Crystal, Space group, Functional, Result
Ba2O6ScTa, C2/m, DFT-r2SCAN, conventional cell volume (20 atoms) 280.6 Å³; volume per atom 14.03 Å³
CrSi2-type vanadium digermanide, -, PET-OMat-S (machine-learned potential), cell volume 133.8 Å³; number of formula units Z 3
Mg3Ni4ScTi8O24, R-3, DFT-r2SCAN, "conventional cell volume (hexagonal axes, 240 atoms) 2458 Å³; volume per atom 10.24 Å³"
NiPdSi2, Pmc21, SevenNet-l3i5 (machine-learned potential), unit-cell volume 108.9 Å³; number of atoms in the cell 8
CaCo2Si2, I4/mmm, DFT (LDA), volume of the unit cell (Z = 2) 141.6 Å³
InP (indium(III) phosphide), -, DFT-PBE, cell volume (8 atoms) 211.6 Å³; volume per atom 26.45 Å³
Li5Sc3, Cmmm, DFT-r2SCAN, unit cell volume (Z = 2) 344.0 Å³; volume per atom 21.50 Å³
CoCs3FeN4W, P1, DFT-r2SCAN, cell volume V 464.2 Å³; number of formula units Z 2